zinc-blende CdTe was studied in PBEsol, where its unit cell volume equals 273.7 Å³, its number of formula units Z equals 4 and its volume per atom equals 34.22 Å³.

Within PBEsol, CoPdS2 (P-6m2) is found to have a unit cell volume of 59.21 Å³ and a number of formula units Z of 1.

Within r2SCAN+rVV10, YNiSb (F-43m) is found to have a unit cell volume of 250.8 Å³ and a number of atoms in the cell of 12.

Sc2InC MAX phase was studied in r2SCAN, where its unit cell volume (8 atoms) equals 148.5 Å³ and its volume per atom equals 18.56 Å³.

Within r2SCAN+U, trigonal VAs2O6 (P-31m) is found to have a unit cell volume (9 atoms) of 91.53 Å³.

cubic NiTe2 (Pa-3) was studied in PBEsol, where its unit cell volume equals 251.4 Å³, its number of atoms in the cell equals 12 and its volume per atom equals 20.95 Å³.

Within rVV10, dehydroxylated pyrophyllite (Al2Si4O11) (P-1) is found to have a unit cell volume of 224.0 Å³ and a number of atoms in the cell of 17.

Within rSCAN, MgScPdIn (F-43m) is found to have a unit cell volume of 306.0 Å³ and a number of formula units Z of 4.

trigonal RhCo2Ag (P3m1) was studied in PBE, where its unit cell volume equals 54.20 Å³ and its number of formula units Z equals 1.

Within PET-OMat (a learned potential that was trained on PBE), at its own relaxed structure and not DFT's, cubic HfPtSn (F-43m) is found to have a unit cell volume (Z = 4) of 259.6 Å³ and a volume per atom of 21.63 Å³.

MgGeO3 ilmenite was studied in rigid-ion Morse (force field), where its unit cell volume (hexagonal axes) equals 297.8 Å³ and its number of formula units Z equals 6.

Within MACE-MPA-0+D3(BJ) (machine-learned potential), orthorhombic Mg2ZrGeO6 (Pmm2) is found to have a unit cell volume (Z = 1) of 129.8 Å³.

LiHF2 (R-3m) was studied in r2SCAN, where its unit cell volume (hexagonal axes) equals 99.36 Å³ and its number of atoms in the cell equals 12.

Within r2SCAN, SnTe3 (P21/m) is found to have a unit cell volume of 282.2 Å³ and a number of atoms in the cell of 8.

cubic Cs2NaBiBr6 (Fm-3m) was studied in r2SCAN+rVV10, where its unit cell volume (Z = 4) equals 1456 Å³ and its volume per atom equals 36.39 Å³.

Within r2SCAN, NiIr2 (Immm) is found to have a unit cell volume of 78.18 Å³ and a number of atoms in the cell of 6.

Within r2SCAN, hexagonal Sc12Mn5C15 (P-62m) is found to have a unit cell volume of 408.6 Å³ and a number of atoms in the cell of 32.

Within r2SCAN, fergusonite YTaO4 (C2/c) is found to have a unit cell volume of 294.2 Å³ and a number of atoms in the cell of 24.

rorisite (CaClF) (P4/nmm) was studied in r2SCAN, where its unit cell volume equals 102.5 Å³ and its number of atoms in the cell equals 6.

tetragonal Ba2CoF6 (I4/mmm) was studied in r2SCAN+U, where its unit cell volume (18 atoms) equals 272.3 Å³.

tetragonal Ca2ZnNSb (P4/mmm) was studied in HSE06, where its unit cell volume equals 100.7 Å³, its number of atoms in the cell equals 5 and its volume per atom equals 20.13 Å³.

Within r2SCAN+rVV10, AgInSi2Sb4 (I-42m) is found to have a unit cell volume (16 atoms) of 474.7 Å³.

Within PBEsol, Mo4SnGeC2 (P-6m2) is found to have a unit cell volume (8 atoms) of 109.9 Å³ and a volume per atom of 13.74 Å³.

orthorhombic RhAgCu2 (Pmm2) was studied in r2SCAN+SOC, where its unit cell volume (8 atoms) equals 108.6 Å³.

Within PBEsol, orthorhombic TaWO4 (Cmmm) is found to have a unit cell volume (Z = 2) of 136.2 Å³.

monoclinic Ni3AgCo2Sn2 (Pm) was studied in r2SCAN (remark: doubtful), where its unit cell volume (Z = 1) equals 110.1 Å³.

TiNbC2 (P4/mmm) was studied in r2SCAN, where its unit cell volume (Z = 1) equals 42.92 Å³.

NaGaSi (P63/mmc) was studied in r2SCAN, where its unit cell volume (6 atoms) equals 135.6 Å³.

Within r2SCAN+rVV10, rhombohedral Ga3Te (R-3m) is found to have a unit cell volume (hexagonal axes) of 264.4 Å³, a number of formula units Z of 3 and a volume per atom of 22.03 Å³.

triclinic AgSbS2 (P-1) was studied in r2SCAN+rVV10, where its unit cell volume (8 atoms) equals 180.1 Å³.

tetragonal In2SbAs (P-4m2) was studied in r2SCAN, where its unit cell volume equals 254.3 Å³, its number of atoms in the cell equals 8 and its volume per atom equals 31.79 Å³.

triclinic Bi3SbP4S4 (P1) was studied in HSE06+D3, where its unit cell volume equals 324.5 Å³, its number of atoms in the cell equals 12 and its volume per atom equals 27.05 Å³.